Computed values

With r2SCAN, we obtain for sodium lithium neptunium sulfide (NaLi₂NpS₄) [I-4m2] a largest spin moment within a sphere of 2.30 μB.
Calculations on the Mn-Rh-Pd-Sn compound MnRhPdSn [I-4m2] with r2SCAN yield a largest spin moment within a sphere of 4.12 μB.
Calculations on the Hf-Fe-In compound Hf₅Fe₄In [P4/mmm] with r2SCAN yield a largest spin moment within a sphere of 1.45 μB.
With r2SCAN, we obtain for gadolinium orthogallate [R-3c] a largest spin moment within a sphere of 6.86 μB.
With r2SCAN, we obtain for HfMnAs2 [P-6m2] a largest spin moment within a sphere of 3.86 μB and a best other order less best altermagnet of -28 meV per magnetic atom.
With r2SCAN, we obtain for the Ti-Zn-Sn compound Ti₄Zn₃Sn [Pmma] a largest spin moment within a sphere of 0.78 μB and a best other order less best altermagnet of -18 meV per magnetic atom.
Calculations on the Sc-Cr-Al compound Sc₂CrAl₃ [R-3m] with r2SCAN yield a largest spin moment within a sphere of 3.18 μB.
With r2SCAN, we obtain for CuWO₃F₂ [P2₁/m] a largest spin moment within a sphere of 0.74 μB and a best other order less best altermagnet of -1.0 meV per magnetic atom.